DFT results

SevenNet-l3i5+D3(BJ) (machine-learned potential) run on YLuO3 (R-3c, no. 167) finished: unit cell volume (hexagonal axes) = 414.4 Å³, number of formula units Z = 6
PBEsol run on Ba2RuHgN (P4/mmm) finished: volume of the unit cell = 123.7 Å³, number of atoms in the cell = 5
r²SCAN run on NbCo2Zn (P4/mmm, no. 123) finished: cell volume = 52.72 Å³, number of atoms in the cell = 4, volume per atom = 13.18 Å³
PBEsol run on MgCd2O3 (Cc, no. 9) finished: volume of the conventional unit cell (Z = 4) = 348.8 Å³, volume per atom = 14.53 Å³
r²SCAN run on Sr2Ag4In3Al (P-4m2, no. 115) finished: unit cell volume = 245.2 Å³, number of formula units Z = 1
r2SCAN+SOC run on ordered W0.5Mo0.5Ge2 (C2/m, no. 12) finished: unit cell volume (12 atoms) = 180.6 Å³
HISS run on HfCu5Al4 (P4/mmm, no. 123) finished: unit cell volume = 138.5 Å³, number of atoms in the cell = 10
PBE run on zinc-blende cadmium telluride (F-43m, no. 216) finished: volume of the unit cell = 290.1 Å³, number of formula units Z = 4
SevenNet-0 (machine-learned potential) run on Ca2ZrTiO6 (P4mm, no. 99) (remark: doubtful: it relaxed to a cell whose proportions differ from the given one's by over 8%) finished: unit cell volume = 141.8 Å³, number of formula units Z = 1
r²SCAN run on CaPd3S4 (Pm-3n, no. 223) finished: cell volume = 295.7 Å³, number of atoms in the cell = 16, volume per atom = 18.48 Å³
r²SCAN run on Sr2ScPd7P3 (I-4m2, no. 119) finished: conventional cell volume (26 atoms) = 464.6 Å³
PBEsol run on ordered FeAl1.5Ga0.5 (C2, no. 5) finished: unit cell volume = 150.6 Å³, number of atoms in the cell = 12
r²SCAN run on LiMnS2 (P4/mmm) finished: unit cell volume (4 atoms) = 62.40 Å³
r2SCANh run on LiSr2Al(CN2)4 (I-42m, no. 121) finished: volume of the conventional unit cell = 425.3 Å³, number of atoms in the cell = 32
r²SCAN run on Cd6Se3STe2 (C2, no. 5) finished: unit-cell volume = 725.8 Å³, number of formula units Z = 2, volume per atom = 30.24 Å³
r2SCAN+rVV10 run on AuGaSe2 (P4_2/m, no. 84) finished: cell volume V (Z = 2) = 227.8 Å³
HSE06 run on tungsten dinitride (Fd-3m, no. 227) finished: unit cell volume (Z = 8) = 609.6 Å³
r2SCAN+U run on Sr2Ni2O5 (Pbam, no. 55) finished: cell volume = 221.6 Å³, number of atoms in the cell = 18
PBEsol+U run on titanium(III) fluoride (Pm-3m, no. 221) finished: cell volume (Z = 1) = 59.58 Å³, volume per atom = 14.90 Å³
r²SCAN run on Sc6Cu2Zn (Immm, no. 71) finished: cell volume (Z = 4) = 728.3 Å³
r2SCAN+rVV10 run on AlPS4 (I-4) finished: unit-cell volume (Z = 2) = 265.1 Å³
PET-MAD-S 1.6 (machine-learned potential) run on GaScN2 (P4/mmm) finished: volume of the unit cell (4 atoms) = 42.03 Å³
HSE06 run on Tl2GeO3 (C2/c, no. 15) finished: unit cell volume (72 atoms) = 1484 Å³
PET-OMAD-S (machine-learned potential) run on Ag2Au6GaSb (C2, no. 5) finished: unit cell volume = 350.6 Å³, number of formula units Z = 2, volume per atom = 17.53 Å³